r2SCAN+rVV10 predicts that BaSrRhIn (R3m) has a theoretical bandgap in the monolayer limit of 0.00 eV.
r2SCAN meta-GGA predicts that the Nb₃Pt/Ga₂AsSb(110) contact has an interfacial energy of 0.67 J/m².